DFT results

Within r2SCAN, the Mg2V2O7(31-1) surface [C2/m] is found to have a surface energy of 0.72 J/m². the FeNi3Ge4(11-23) surface [R3] was studied in r2SCAN, where its surface energy equals 0.83 J/m². the LaY4In5(001) surface [P4/mmm] (terminated by half a layer of La over In) was studied in r2SCAN, where its surface energy equals 1.14 J/m². the SrCa2Zn2(100) surface [I4/mmm] (9.8 Å thin film) was studied in TM (remark: doubtful: it includes the strain energy of another functional's geometry), where its surface energy equals 0.60 J/m². Within r2SCAN+U, the CuV2O6(001) surface [P-1] is found to have a surface energy of 0.63 J/m². the antifluorite Li2Te(110) surface [Fm-3m] was studied in r2SCAN, where its surface energy equals 0.35 J/m². Within r2SCAN, the Ti2ON2(110) surface [Iba2] is found to have a surface energy of 1.45 J/m². The (100) surface of Sc2Nb3Ge3 [Amm2] was studied in r2SCAN, where its surface energy equals 1.83 J/m². the BaMg5Au2(010) surface [Immm] (12.4 Å thin film) was studied in r2SCAN, where its surface energy equals 0.73 J/m². Within r2SCAN+rVV10, the Rb5TlSe4(101) surface [Pmmn] is found to have a surface energy of 0.25 J/m². Within r2SCAN+rVV10, the N2SeS2O2(001) surface [C2/c] is found to have a surface energy of 0.14 J/m². the K3PtO4(111) surface [C2/m] was studied in r2SCAN (remark: perhaps lowered by a distortion), where its surface energy equals 0.24 J/m². Within r2SCAN, the Ti2Sn(11-20) surface [P6_3/mmc] is found to have a surface energy of 1.46 J/m². Within r2SCAN+rVV10, the ordered Mg0.5Cd0.5Te0.5S0.5(10-10) surface [P3m1] is found to have a surface energy of 0.39 J/m². the olivine Cd2GeO4(301) surface was studied in r2SCAN+rVV10, where its surface energy equals 1.04 J/m². Within r2SCAN+U, the (120) surface of orthorhombic YFeO3 [Pnma] is found to have a surface energy of 1.54 J/m².